First-principles data

When WO3 (P21/c) is measured, the electron mass is 0.9 m_e (298 K, approximate value). WO3 (space group Cmcm) was studied in r2SCAN+D4 (remark: or more), where its electron mass in the heaviest direction equals 50 mₑ and its hole mass in the heaviest direction equals 50 mₑ. TlCrSnS4 (space group P2/m) was studied in r2SCAN+rVV10 (remark: or more), where its electron mass in the heaviest direction equals 50 mₑ.